Simulation summary

the RPA on formation and cohesion (on r²SCAN's orbitals) gives tetragonal PdO (P42/mmc) a formation energy by the RPA of -0.56 eV per atom and a cohesive energy by the RPA of 3.58 eV per atom. In the lab, it shows a formation enthalpy of -115.5 kJ/mol (tetragonal, 298 K) and a cohesive energy of 741 kJ/mol, or 3.84 eV per atom (heats of formation).